Computed values

1. Zr2HfCN2 (space group I4/mmm): PBE unit cell volume (12 atoms) 147.4 Å³
2. TlAlPo2 (space group I4/mcm): PET-MAD-S 1.6 (machine-learned potential) unit cell volume (Z = 4) 555.7 Å³
3. monoclinic CoPt4Ni3Si4 (space group Pm): PBEsol unit cell volume (12 atoms) 150.2 Å³
4. CaGa2Se4 (space group I-4): LDA unit cell volume (14 atoms) 345.0 Å³
5. trigonal HgZn3Se2Te2 (space group P3m1): BLYP unit-cell volume 242.4 Å³, number of formula units Z 1, volume per atom 30.30 Å³
6. tetragonal Ag2BrCl (space group P4/mmm): r2SCAN unit cell volume 91.22 Å³, number of formula units Z 1, volume per atom 22.81 Å³
7. rhombohedral Ru4GeC3 (space group R3m): PET-MAD-S 1.6 (machine-learned potential) (remark: doubtful: it relaxed to a cell whose proportions differ from the given one's by over 8%) unit cell volume (hexagonal axes) 313.4 Å³, number of atoms in the cell 24, volume per atom 13.06 Å³
8. hexagonal CuCNS (space group P63mc): optPBE-vdW cell volume (8 atoms) 141.8 Å³
9. triclinic Ca2C4N4SeS3 (space group P1): HSE06 volume of the conventional unit cell 255.4 Å³, number of formula units Z 1
10. tetragonal Th2Au2Hg (space group P4/mbm): r2SCAN cell volume V (Z = 2) 254.5 Å³
11. trigonal AuCr2SbO4 (space group P3): r²SCAN+U+rVV10 cell volume 332.9 Å³, number of atoms in the cell 24
12. tetragonal Al4Si (space group I4/m): r2SCAN unit-cell volume 153.6 Å³, number of atoms in the cell 10
13. orthorhombic Cs2CoRhS4 (space group Fddd): r²SCAN+rVV10 volume of the conventional unit cell 1792 Å³, number of formula units Z 8, volume per atom 28.00 Å³
14. CrSnMoO6 (space group P42nm): r²SCAN+U volume of the conventional unit cell (18 atoms) 199.6 Å³, volume per atom 11.09 Å³
15. trigonal RhCo (space group P3m1): PBEsol unit cell volume (4 atoms) 48.57 Å³
16. orthorhombic BiSbOTe2 (space group Cmc21): MACE-MPA-0+D3(BJ) (machine-learned potential) volume of the conventional unit cell (Z = 4) 537.7 Å³
17. cubic TlMo2F7 (space group Fm-3m): HSE06 volume of the unit cell 561.2 Å³, number of atoms in the cell 40
18. monoclinic PbCdS2 (space group Cm): rev-vdW-DF2 volume of the unit cell (Z = 2) 190.7 Å³
19. tetragonal MnFeCo2 (space group P4/mmm): r2SCAN unit cell volume 45.92 Å³, number of atoms in the cell 4
20. K2In2SiGe3O12 (space group P1): PBEsol volume of the conventional unit cell 263.0 Å³, number of formula units Z 1
21. hexagonal ZnGeN2 (space group P-6m2): r²SCAN+D3(BJ) volume of the unit cell (4 atoms) 50.29 Å³
22. tetragonal Li2HgSiSe4 (space group I-42m): r2SCAN unit cell volume 384.0 Å³, number of atoms in the cell 16
23. PdSe2 (space group Pa-3): GAM conventional cell volume 270.4 Å³, number of formula units Z 4
24. monoclinic Si2H8N2 (space group P21/c): HSE06+D3 unit cell volume 259.9 Å³, number of atoms in the cell 24, volume per atom 10.83 Å³